Simulation summary

We ran PBEsol on YBi2O4Cl in P4/mmm and found that its cell volume V is 132.2 Å³ and its number of formula units Z is 1. When Hf2Pd3Ag in P4mm, no. 99 is calculated with r2SCAN, the cell volume V (6 atoms) is 103.2 Å³ and the volume per atom is 17.20 Å³. When Mo13Sb2 in I4/mmm is calculated with r2SCAN, the cell volume V (Z = 2) is 514.2 Å³. When CaNiBN in P4/nmm, no. 129 is calculated with r2SCAN, the cell volume V (8 atoms) is 93.20 Å³ and the volume per atom is 11.65 Å³. We ran HSE06 on Nb2SnO6 in C2/c, no. 15 and found that its cell volume V (Z = 4) is 467.0 Å³. When ScTaO4 in P-4m2, no. 115 is calculated with PBE, the cell volume V (6 atoms) is 64.69 Å³ and the volume per atom is 10.78 Å³. We ran r2SCAN on Sr4Zr2GeSiO12 in R-3 and found that its cell volume V (hexagonal axes) is 724.2 Å³ and its number of formula units Z is 3. We ran rev-vdW-DF2 on TaNi6Sn in P4/mmm, no. 123 and found that its cell volume V is 99.68 Å³, its number of formula units Z is 1 and its volume per atom is 12.46 Å³. When MoVN in P3m1, no. 156 is calculated with MACE-MPA-0 (machine-learned potential), the cell volume V is 33.79 Å³, the number of formula units Z is 1 and the volume per atom is 11.26 Å³. We ran vdW-DF3-opt2 on SrPtO3 in Cmcm, no. 63 and found that its cell volume V is 249.8 Å³ and its number of formula units Z is 4. When Hf3Cu in Pm-3m, no. 221 is calculated with r2SCAN, the cell volume V (Z = 1) is 76.61 Å³. We ran r2SCAN on ordered Ge0.5Si0.5O2 in I-4, no. 82 and found that its cell volume V is 183.1 Å³, its number of atoms in the cell is 12 and its volume per atom is 15.26 Å³. We ran HSE06+D3 on NbS2H in R3m, no. 160 and found that its cell volume V (hexagonal axes) is 178.1 Å³ and its number of formula units Z is 3. We ran PBEsol on Ta2SiC in P63/mmc, no. 194 and found that its cell volume V is 108.2 Å³ and its number of atoms in the cell is 8. We ran PET-OMAD-S+D3(BJ) (machine-learned potential) on CdMgSTe in Pmm2 and found that its cell volume V is 109.2 Å³, its number of formula units Z is 1 and its volume per atom is 27.30 Å³. We ran PBE on LuVB4 in Cmmm, no. 65 and found that its cell volume V (24 atoms) is 231.4 Å³. When spinel MgV2O4 in Fd-3m is calculated with r2SCAN (remark: not the ground state), the cell volume V (Z = 8) is 590.8 Å³. We ran r2SCAN on MoCo3 in P4/mmm, no. 123 (remark: doubtful) and found that its cell volume V is 95.79 Å³ and its number of formula units Z is 2. When Co9Ni in R-3m, no. 166 is calculated with r2SCAN, the cell volume V (hexagonal axes, Z = 6) is 642.0 Å³. When TbCuAuAs2 in P3m1 is calculated with r2SCAN, the cell volume V is 100.8 Å³ and the number of formula units Z is 1. When NaBaP3O9 in P212121 is calculated with r2SCAN, the cell volume V is 794.6 Å³ and the number of atoms in the cell is 56. We ran BEEF-vdW on Ge3S2Se4 in P-3m1, no. 164 and found that its cell volume V (Z = 1) is 219.2 Å³. We ran r2SCAN on filled skutterudite NdOs4As12 and found that its cell volume V is 628.7 Å³ and its number of formula units Z is 2. When VWCo2Ge2 in Pmn21, no. 31 is calculated with r2SCAN+rVV10, the cell volume V (12 atoms) is 153.1 Å³. When Al3Bi2SbO6 in C2/m, no. 12 is calculated with HISS, the cell volume V (24 atoms) is 315.2 Å³. We ran r2SCAN on FeCo2Ru5 in Cmmm (remark: not the ground state; doubtful) and found that its cell volume V (Z = 2) is 202.0 Å³. We ran rVV10 on I8Br3Cl in P1, no. 1 and found that its cell volume V is 483.0 Å³ and its number of atoms in the cell is 12. We ran GFN1-xTB (tight binding) on CuPt-ordered In0.5Al0.5P and found that its cell volume V (hexagonal axes) is 285.5 Å³ and its number of atoms in the cell is 12. When BaBO2(OH) in P21/c is calculated with r2SCAN, the cell volume V is 331.4 Å³ and the number of atoms in the cell is 24. When MoO2Br2 in Cc, no. 9 is calculated with r2SCAN+D4, the cell volume V (Z = 4) is 454.0 Å³. When VNb2N3 in Immm, no. 71 is calculated with PBE, the cell volume V (12 atoms) is 122.6 Å³. We ran r2SCAN on Ti3Pt2CoAl3 in P-62m, no. 189 and found that its cell volume V (Z = 1) is 135.3 Å³.